First-principles data

orthorhombic Ba<sub>2</sub>ZnHfS<sub>5</sub> (barium zinc hafnium sulfide) (Cmc2<sub>1</sub>), holes in the valence band by r²SCAN + spin-orbit coupling (remark: The undoped crystal's own electrons and holes change the coefficient by 10 μV/K or more up to 10¹⁸ per cm³ at 900 K, and the second set's often at heavier doping and lower temperature too. Those values hang on the gap, and on giving electrons and holes the same relaxation time. r2SCAN usually makes a gap too narrow. HSE06 gives these bands a gap of 1.90 eV) => maximum PF/τ at 300 K 5.6 ×10¹⁰ W/(m K² s), maximum PF/τ at 900 K 21 ×10¹⁰ W/(m K² s)
CaGe2NbO7 (C2) by r2SCAN => F<sub>vib</sub>(50 K) 71 meV/atom, F<sub>vib</sub>(100 K) 69 meV/atom, F<sub>vib</sub>(200 K) 60 meV/atom, F<sub>vib</sub>(298 K) 43 meV/atom, F<sub>vib</sub>(600 K) -43 meV/atom, F<sub>vib</sub>(1000 K) -211 meV/atom
monoclinic C<sub>10</sub>H<sub>10</sub>FeN<sub>12</sub>O<sub>2</sub> (P2<sub>1</sub>/c) by r²SCAN+rVV10 => formation energy relative to the convex hull 255 meV/atom, cohesive energy 4.89 eV atom⁻¹, density ρ 1.97 g/cm^3
Ba4In2Te2Se5 (P4/mbm), In on Ba's site, site 4g at 0.15 0.66 0, in the growth that favours it most by r²SCAN+rVV10 with HSE06 band edges => formation energy with the Fermi level at midgap 0.48 eV